crystal & space group & theory & result \\
\hline
orthorhombic Cr$_{2}$I$_{2}$OS & Pmm2, #25 & r²SCAN+rVV10 & conventional cell volume 139.2 Å³; number of atoms in the cell 6 \\
orthorhombic GaNi$_{2}$Y$_{2}$ & Immm, #71 & r²SCAN & conventional cell volume (Z = 2) 183.6 Å³ \\
monoclinic Br$_{8}$K$_{2}$Sr$_{3}$ & C2, #5 & r²SCAN & conventional cell volume 998.7 Å³; number of formula units Z 2 \\
rhombohedral CdPbSSe & R3m, #160 & PBE & conventional cell volume (hexagonal axes, 12 atoms) 387.1 Å³ \\
In5Ga2Bi2 & Cmce & r²SCAN+rVV10 & conventional cell volume 935.6 Å³; number of formula units Z 4 \\
monoclinic BiRuSe & P2$_{1}$/c, #14 & r²SCAN & conventional cell volume (Z = 4) 254.9 Å³ \\
trigonal Cr$_{5}$GeIn$_{3}$ & P$\bar{3}$c1, #165 & PBE & conventional cell volume 310.1 Å³; number of atoms in the cell 18; volume per atom 17.23 Å³ \\
tetragonal CaMn$_{2}$Sn$_{2}$ & I4/mmm, #139 & LDA & conventional cell volume 206.5 Å³; number of atoms in the cell 10 \\
hexagonal BGaSiTi$_{6}$ & P$\bar{6}$, #174 & PBE & conventional cell volume (Z = 1) 135.6 Å³ \\
elpasolite cesium silver indium chloride & - & BLYP & conventional cell volume 1298 Å³; number of atoms in the cell 40; volume per atom 32.44 Å³ \\
monoclinic GePd$_{5}$ & C2/m, #12 & r²SCAN & conventional cell volume (Z = 4) 358.6 Å³ \\
trigonal MoN$_{2}$W & P3m1, #156 & PET-OMAD-S (machine-learned potential) & conventional cell volume 158.2 Å³; number of atoms in the cell 16 \\
orthorhombic AsCs$_{2}$Li$_{4}$Sb & Pmm2, #25 & HSEsol+SOC & conventional cell volume 226.6 Å³; number of formula units Z 1 \\
Cs2NiF6 & Fm-3m & r²SCAN+U & conventional cell volume (36 atoms) 704.2 Å³; volume per atom 19.56 Å³ \\
monoclinic Cu$_{4}$O$_{8}$Ti$_{2}$Zr & P2/m, #10 & r²SCAN & conventional cell volume (Z = 1) 189.3 Å³ \\
Ti3Ag5 & Amm2 & HSE06 & conventional cell volume 278.7 Å³; number of atoms in the cell 16 \\
NiFe & Pmm2 & LDA & conventional cell volume (Z = 3) 62.42 Å³ \\
hexagonal Li$_{2}$Pt & P6/mmm, #191 & r²SCAN & conventional cell volume (3 atoms) 39.96 Å³; volume per atom 13.32 Å³ \\
Zr2IrPtCu2Al2 & P-4m2 & r²SCAN & conventional cell volume (8 atoms) 125.7 Å³ \\
orthorhombic AgBaSe$_{3}$Y & Cmcm, #63 & r²SCAN & conventional cell volume (Z = 4) 653.4 Å³ \\
monoclinic BiCl$_{4}$Tl & P2/c, #13 & r²SCAN+rVV10 & conventional cell volume 371.9 Å³; number of atoms in the cell 12; volume per atom 30.99 Å³ \\
monoclinic MnNiO$_{6}$Si$_{2}$ & P2$_{1}$/c, #14 & r²SCAN+U & conventional cell volume 429.6 Å³; number of atoms in the cell 40 \\
rock-salt cadmium oxide & - & LDA & conventional cell volume 101.7 Å³; number of formula units Z 4; volume per atom 12.72 Å³ \\
Nb4S3Se4Te & Cm & LDA & conventional cell volume 504.2 Å³; number of atoms in the cell 24 \\